Simulation summary

Q: What does DFT-r2SCAN give for a dilute Pb dopant in orthorhombic NiIr2 [Immm, orthorhombic]?
A: The ΔH_sol(Pb on Ir site) is 1.84 eV, the E_sol(Pb_Ir) at the solubility limit is 1.84 eV and the relaxation volume of Pb on the Ir site is 7.8 Å³.

Task: estimate the DFT-HSE06 result for F on the O site in a-Al2HfO5 (mean over sites, Fermi level at the valence band's top, against F2 molecules and O2 molecules) (remark: this method failed its lab check; a learned potential made the glass).
Answer: E_form for charge state +1 -3.34 eV

Q: What does DFT-r2SCAN give for tetragonal BaRuB [P4/nmm, tetragonal]?
A: The incompressibility is 34 GPa.

Task: estimate the DFT-r2SCAN result for tetragonal CoSn2 (cobalt distannide) [I4/mcm, tetragonal] (remark: without LO-TO splitting).
Answer: ω_max(Γ) 225 cm-1

Task: estimate the r2SCAN+rVV10 result for a cubic CaSe(100)/tetragonal Ba2ZnN2(001) stack.
Answer: work of separation (WoS) 1.04 J m-2, shortest interatomic distance across the interface 2.63 angstrom and interfacial dipole shift 2.85 eV

Task: estimate the DFT-r2SCAN result for orthorhombic Y5ScAg6 [Cmmm, orthorhombic].
Answer: L* (CIELAB colour) 70, a* (CIELAB colour) 9, colour coordinate b* 8 and C* 12

Task: estimate the DFT (LDA) result for neutral Ti on the Al site (next to 4 Al, 4 Nb and 4 Ti) in orthorhombic Ti2NbRuAl4 [Pmmm, orthorhombic] (32-atom cell).
Answer: average DOS within approximately ±0.4 eV of the Fermi level 0.689 states/eV per atom

Task: estimate the DFT-r2SCAN result for orthorhombic Mn2NbGa [Cmcm, orthorhombic].
Answer: modulus of rigidity (G) 67 GPa and Young's modulus 164 GPa

Q: What does DFT-HSE06 give for rhombohedral CaCd2Zn2Se5 [R3m, rhombohedral]?
A: The V/N is 28 Å3/atom.

Q: What does r2SCAN+rVV10 with HSE06 band edges give for interstitial H in CaTe2 [Pa-3] (remark: further charges may be stable)?
A: The zero-phonon line (ZPL) for electron capture at q = +1 is 1.42 eV and the lattice relaxation energy for electron capture by the +1 charge state is 0.93 eV.

Task: estimate the r2SCAN+rVV10 with HSE06 band edges result for Cr(110) on a brookite-type TiO2(110) substrate.
Answer: Schottky barrier height for electrons 0.303 eV

Task: estimate the r2SCAN+rVV10 result for CeTe [Pm-3m].
Answer: DOS(E_F) (with SOC) 0.74 per eV per atom